Simulation summary

1. CsRbAuI [R3m, #160]: r²SCAN+rVV10 energy above the convex hull 98 meV/atom, cohesion energy 2.65 eV per atom, ρ 4.76 g cm⁻³, formation enthalpy with spin-orbit coupling -0.894 eV per atom
2. Sr3Co2O6 [C2/c]: r²SCAN+U energy above the convex hull 0.0 meV/atom, ρ 5.69 g cm⁻³
3. Li$_{2}$HfZrO$_{2}$N$_{2}$ [P4/mmm, #123]: r²SCAN energy above the convex hull 43 meV/atom, cohesion energy 6.13 eV per atom, ρ 6.86 g cm⁻³, formation enthalpy with spin-orbit coupling -2.320 eV per atom
4. Ca3CeTh2As6 [C2/m]: r²SCAN+rVV10 energy above the convex hull 1 meV/atom, cohesion energy 5.07 eV per atom, ρ 6.03 g cm⁻³, formation enthalpy with spin-orbit coupling -1.571 eV per atom
5. Dy2CuGe4O12 [P-1]: r²SCAN+U (remark: 4f levels left out) energy above the convex hull 18 meV/atom, ρ 5.78 g cm⁻³, total magnetic moment without the 4f contribution 1 μB per formula unit
6. Li2MgSiO4 [P21/c]: r²SCAN energy above the convex hull 0.0 meV/atom, cohesion energy 5.43 eV per atom, ρ 2.59 g cm⁻³
7. InSnS$_{2}$ [P-1, #2]: r²SCAN+rVV10 energy above the convex hull 122 meV/atom, cohesion energy 3.57 eV per atom, ρ 4.87 g cm⁻³, formation enthalpy with spin-orbit coupling -0.494 eV per atom
8. NiTi$_{2}$O$_{5}$ [C2/c, #15]: r²SCAN+U energy above the convex hull 18 meV/atom, ρ 4.65 g cm⁻³
9. NaH2Cl3 [P21/m]: r²SCAN+rVV10 energy above the convex hull 31 meV/atom, cohesion energy 2.73 eV per atom, ρ 1.81 g cm⁻³
10. C$_{5}$H$_{5}$ClCuN$_{2}$O$_{3}$ [C2/c, #15]: r²SCAN+rVV10 energy above the convex hull 198 meV/atom, cohesion energy 4.80 eV per atom, ρ 2.25 g cm⁻³
11. YBiSn2O7 [Imma]: r²SCAN energy above the convex hull 9 meV/atom, cohesion energy 5.22 eV per atom, ρ 7.41 g cm⁻³, formation enthalpy with spin-orbit coupling -2.180 eV per atom
12. Na$_{4}$ZnP$_{6}$O$_{18}$·6H$_{2}$O [P-1, #2]: r²SCAN energy above the convex hull 24 meV/atom, cohesion energy 4.46 eV per atom, ρ 2.35 g cm⁻³
13. Cs6OTe2 [Fm-3m]: r²SCAN+rVV10 energy above the convex hull 0.0 meV/atom, cohesion energy 2.70 eV per atom, ρ 4.79 g cm⁻³, formation enthalpy with spin-orbit coupling -1.302 eV per atom
14. Rb2NaCeCl6 [Fm-3m]: r²SCAN+U energy above the convex hull 46 meV/atom, ρ 2.83 g cm⁻³
15. K$_{2}$NpSnBr$_{8}$ [P2/m, #10]: r²SCAN+U energy above the convex hull 94 meV/atom, ρ 3.83 g cm⁻³
16. BaGdCuSeS$_{2}$ [Cmcm, #63]: r²SCAN+rVV10 energy above the convex hull 22 meV/atom, cohesion energy 5.17 eV per atom, ρ 5.68 g cm⁻³
17. KMnBrCl2 [P4/mmm]: r²SCAN+U+rVV10 energy above the convex hull 40 meV/atom, ρ 3.05 g cm⁻³
18. NbFeRuGa [F-43m]: r²SCAN energy above the convex hull 98 meV/atom, cohesion energy 5.37 eV per atom, ρ 9.62 g cm⁻³
19. Fr3Ag3As2 [R-3m]: r²SCAN+rVV10 energy above the convex hull 0.0 meV/atom, ρ 7.05 g cm⁻³, formation enthalpy with spin-orbit coupling -0.397 eV per atom
20. NpIClF [R3m]: r²SCAN+rVV10 energy above the convex hull 0.0 meV/atom, cohesion energy 4.87 eV per atom, ρ 6.53 g cm⁻³, formation enthalpy with spin-orbit coupling -2.658 eV per atom
21. RbPdPSe$_{4}$ [I4/mcm, #140]: r²SCAN+rVV10 energy above the convex hull 15 meV/atom, cohesion energy 3.38 eV per atom, ρ 4.00 g cm⁻³
22. RbNaAs$_{2}$O$_{6}$ [C2/c, #15]: r²SCAN energy above the convex hull 44 meV/atom, cohesion energy 4.07 eV per atom, ρ 3.61 g cm⁻³
23. F1 H3 O4 P1 Rb1 [Pna21, orthorhombic]: r²SCAN energy above the convex hull 0.0 meV/atom, cohesion energy 4.26 eV per atom, ρ 2.69 g cm⁻³
24. cubic antiperovskite Sr$_{3}$GeO: r²SCAN+rVV10 energy above the convex hull 13 meV/atom, cohesion energy 4.17 eV per atom, ρ 4.61 g cm⁻³
25. Ca$_{2}$AlRhO$_{5}$ [Cmc2$_{1}$, #36]: r²SCAN energy above the convex hull 33 meV/atom, cohesion energy 5.67 eV per atom, ρ 4.70 g cm⁻³
26. Fr$_{2}$Ga$_{2}$As$_{2}$O$_{7}$ [Imm2, #44]: r²SCAN energy above the convex hull 0.0 meV/atom, ρ 5.39 g cm⁻³, formation enthalpy with spin-orbit coupling -1.818 eV per atom
27. TlIn$_{2}$Br$_{3}$ [P2$_{1}$/m, #11]: r²SCAN+rVV10 energy above the convex hull 7 meV/atom, cohesion energy 2.82 eV per atom, ρ 5.86 g cm⁻³, formation enthalpy with spin-orbit coupling -0.773 eV per atom
28. Cs2KGaP2 [Ibam]: r²SCAN+rVV10 energy above the convex hull 5 meV/atom, cohesion energy 2.68 eV per atom, ρ 3.83 g cm⁻³
29. Cs$_{3}$In$_{3}$(PO$_{4}$)$_{4}$ [C2/c, #15]: r²SCAN energy above the convex hull 0.0 meV/atom, cohesion energy 4.97 eV per atom, ρ 4.48 g cm⁻³
30. C$_{4}$H$_{12}$N$_{2}$NiO$_{6}$S$_{2}$ [P2$_{1}$/c, #14]: r²SCAN+rVV10 energy above the convex hull 166 meV/atom, cohesion energy 4.21 eV per atom, ρ 2.19 g cm⁻³
31. BaAu2Se2 [I41/amd]: r²SCAN+rVV10 energy above the convex hull 22 meV/atom, cohesion energy 4.02 eV per atom, ρ 7.91 g cm⁻³, formation enthalpy with spin-orbit coupling -0.950 eV per atom
32. CaAgMgF$_{6}$ [P4$_{2}$nm, #102]: r²SCAN energy above the convex hull 86 meV/atom, cohesion energy 4.38 eV per atom, ρ 3.87 g cm⁻³